First-principles data

| formula | symmetry | case | functional | remark | result |
|---|---|---|---|---|---|
| a-In<sub>2</sub>O<sub>3</sub>-ZnO (molar ratio 62.6:37.4) | - | - | r2SCAN+rVV10 | a learned potential made the glass | vibrational entropy at 300 K 2.75 k_B per atom; zero-point energy 58.9 meV/atom |
| RhNiLa | P-6m2 | - | r²SCAN | - | energy above hull 68 meV/atom; cohesive energy 5.17 eV/atom; states at Fermi level 0.20 per eV per atom; unenhanced Sommerfeld coefficient 1.44 mJ/(mol K²); density 8.22 g/cm³ |
| Zn<sub>6</sub>Ir<sub>11</sub>B<sub>6</sub> | Pmmm | - | r²SCAN | - | energy above hull 13 meV/atom; cohesive energy 5.71 eV/atom; states at Fermi level 0.18 per eV per atom; unenhanced Sommerfeld coefficient 9.9 mJ/(mol K²); density 15.27 g/cm³; formation energy with spin-orbit coupling -0.286 eV/atom |
| Sn<sub>2</sub>Rh<sub>4</sub>Ni<sub>2</sub>B | I4/mmm | - | r²SCAN | - | energy above hull 9 meV/atom; cohesive energy 5.24 eV/atom; states at Fermi level 0.54 per eV per atom; unenhanced Sommerfeld coefficient 11.43 mJ/(mol K²); density 10.55 g/cm³; formation energy with spin-orbit coupling -0.373 eV/atom |
| ZrCoIn5 | P4/mmm | - | r²SCAN | - | energy above hull 42 meV/atom; cohesive energy 3.37 eV/atom; states at Fermi level 0.40 per eV per atom; unenhanced Sommerfeld coefficient 6.51 mJ/(mol K²); density 8.26 g/cm³ |
| Ni<sub>2</sub>SrSi<sub>2</sub>N | I4/mmm | (100) face, 3.8 Å film | PBEsol+DMFT | - | electronic heat capacity coefficient γ 9.726 mJ/(mol K²) |
| Hf<sub>6</sub>NiN<sub>4</sub> | Cmcm | - | r2SCAN, harmonic, at constant volume | - | harmonic heat capacity at 298 K by r2SCAN 231 J/(mol K) |
| NiRuSc<sub>2</sub> | P4/mmm | - | PBEsol+DMFT | - | electronic heat capacity coefficient γ 3.688 mJ/(mol K²) |
| CuPdSbO | P4/nmm | on the lattice of PdCuAsO | PBEsol+DMFT | - | electronic heat capacity coefficient γ 5.860 mJ/(mol K²) |
| V<sub>3</sub>Se<sub>2</sub> | I4/mmm | - | PBEsol+DMFT | - | electronic heat capacity coefficient γ 9.190 mJ/(mol K²) |
| Al<sub>4</sub>CuCo<sub>2</sub> | C2/m | - | PBEsol+DMFT | - | electronic heat capacity coefficient γ 19.355 mJ/(mol K²) |
| Ca2Pd2Zn15 | R-3m | - | r²SCAN | - | energy above hull 12 meV/atom; cohesive energy 2.12 eV/atom; states at Fermi level 0.25 per eV per atom; unenhanced Sommerfeld coefficient 11.2 mJ/(mol K²); density 7.05 g/cm³ |